{"formula": "Ba8V7O22", "sg": "C2/m", "xc": "r2SCAN+U", "net magnetization [T]": 0.15}
{"formula": "Rb3GdF6", "sg": "C2/m", "xc": "r2SCAN", "net magnetization [T]": 0.38}